First-principles data

r²SCAN+rVV10 gives BiNbSe2 in P-6m2 a volumetric mass density of 7.93 g/cc, an energy above the convex hull of competing phases of 4 meV atom⁻¹, a cohesive energy (E_coh) of 4.43 eV/atom and a density of states at the Fermi level of 0.25 per eV per atom.
DFT-r2SCAN gives BaZn2P2 in P-3m1 a volumetric mass density of 4.96 g/cc, an energy above the convex hull of competing phases of 43 meV atom⁻¹ and a cohesive energy (E_coh) of 3.15 eV/atom.
DFT-r2SCAN predicts that trigonal Bi7K2 in P-3m1 has a volumetric mass density of 7.78 g/cc, an energy above the convex hull of competing phases of 62 meV atom⁻¹, a cohesive energy (E_coh) of 2.14 eV/atom and a density of states at the Fermi level of 0.41 per eV per atom.
vdW-DF3-opt2 gives PdSeS in P21 a volumetric mass density of 5.90 g/cc and an energy above the convex hull of competing phases of 39 meV atom⁻¹.
r²SCAN+rVV10 gives GdOBr in P4/nmm a volumetric mass density of 6.89 g/cc, an energy above the convex hull of competing phases of -133 meV atom⁻¹ and a cohesive energy (E_coh) of 6.09 eV/atom.
DFT-r2SCAN gives monoclinic K2MoO3S in C2/m a volumetric mass density of 2.95 g/cc, an energy above the convex hull of competing phases of -1 meV atom⁻¹ and a cohesive energy (E_coh) of 4.68 eV/atom.
DFT-PBE predicts that trigonal calcium magnesium nitride in P-3m1 has a volumetric mass density of 2.89 g/cc, an energy above the convex hull of competing phases of -34 meV atom⁻¹ and a cohesive energy (E_coh) of 3.88 eV/atom.
r²SCAN+D4 predicts that NbBr5 in C2/m has a volumetric mass density of 4.29 g/cc and an energy above the convex hull of competing phases of -108 meV atom⁻¹. As measured, NbBr5 (phase not stated) has a density of 4.36 g/cm³.
r²SCAN+rVV10 predicts that tetragonal O2Te3Th2 in P4mm has a volumetric mass density of 8.12 g/cc, an energy above the convex hull of competing phases of 259 meV atom⁻¹, a cohesive energy (E_coh) of 5.96 eV/atom and a density of states at the Fermi level of 0.29 per eV per atom.
DFT-PBE gives tetragonal Cu2K2S4Zr in P42/mcm a volumetric mass density of 3.28 g/cc and a cohesive energy (E_coh) of 4.09 eV/atom.
DFT-PBE predicts that cubic LiMgPdSn in F-43m has a volumetric mass density of 6.15 g/cc, an energy above the convex hull of competing phases of -55 meV atom⁻¹, a cohesive energy (E_coh) of 3.08 eV/atom and a density of states at the Fermi level of 0.28 per eV per atom.
DFT-r2SCAN gives TaSbO4 in Pna21 a volumetric mass density of 7.49 g/cc, an energy above the convex hull of competing phases of -35 meV atom⁻¹ and a cohesive energy (E_coh) of 6.07 eV/atom. When it is measured, the density is 7.53 g/cm³ (stibiotantalite).
r²SCAN+rVV10 predicts that monoclinic silver bismuth tetraiodide in P2/m has a volumetric mass density of 6.09 g/cc, an energy above the convex hull of competing phases of 13 meV atom⁻¹ and a cohesive energy (E_coh) of 2.34 eV/atom.
DFT-r2SCAN gives cubic F6SnTi in Fm-3m a volumetric mass density of 3.01 g/cc and a cohesive energy (E_coh) of 4.81 eV/atom.
DFT-r2SCAN gives hexagonal OsRh in P-6m2 a volumetric mass density of 17.59 g/cc, an energy above the convex hull of competing phases of 64 meV atom⁻¹, a cohesive energy (E_coh) of 6.72 eV/atom and a density of states at the Fermi level of 0.87 per eV per atom.
r²SCAN+D4 predicts that orthorhombic BrClHg in Pnma has a volumetric mass density of 5.86 g/cc and an energy above the convex hull of competing phases of 9 meV atom⁻¹. Experimentally, BrClHg (phase not stated) has a density of 5.72 g/cm³.